Computed values

Task: estimate the r2SCAN meta-GGA result for CrCo3P4 (Pm).
Answer: unit cell volume (Z = 1) 91.92 Å³ and volume per atom 11.49 Å³